| compound | space group | theory | result |
|---|---|---|---|
| rhombohedral SnPtSi | R-3m | r²SCAN | dimensionless electron–phonon coupling (EPC) strength λ 0.70; Σλ_ν/λ for the three lowest phonon branches (ν = 1–3) 49 %; T_c 2.4 K; anisotropic superconducting transition temperature 2.4 K; critical temperature T_c estimated with McMillan's equation 2.8 K; Tc (Allen-Dynes) 2.9 K |
| hexagonal InPtSc | P-62m | PBEsol with spin–orbit coupling | dimensionless electron–phonon coupling (EPC) strength λ 0.57; Σλ_ν/λ for the three lowest phonon branches (ν = 1–3) 37 %; T_c 1.2 K; anisotropic superconducting transition temperature 1.5 K; critical temperature T_c estimated with McMillan's equation 1.5 K; Tc (Allen-Dynes) 1.6 K |
| Co2Al2Si | P-3m1 | r²SCAN | dimensionless electron–phonon coupling (EPC) strength λ 0.24; Σλ_ν/λ for the three lowest phonon branches (ν = 1–3) 29 %; T_c 0.00 K; anisotropic superconducting transition temperature 0.00 K; γ (with electron-phonon mass enhancement) 8.5 mJ/(K² mol of formula units); D(E_F) including both spins 0.58 per eV per atom |
| β-SnLi | I41/amd | r²SCAN | dimensionless electron–phonon coupling (EPC) strength λ 0.45; Σλ_ν/λ for the three lowest phonon branches (ν = 1–3) 13 %; T_c 0.45 K; anisotropic superconducting transition temperature 0.47 K; critical temperature T_c estimated with McMillan's equation 0.53 K; Tc (Allen-Dynes) 0.54 K |